Cs2KRbCa4Sb4 (I4mm), -1.5% uniaxial strain along [100] by r2SCAN → unit-cell parameter c 17.34 Å, density 3.441 g/cm³, average nearest-neighbor distance 3.387 Å, shortest Ca–X distance (X in the first shell) 3.158 Å, longest Ca–neighbour distance in the first coordination sphere 3.176 Å, average Poisson strain 0.360 %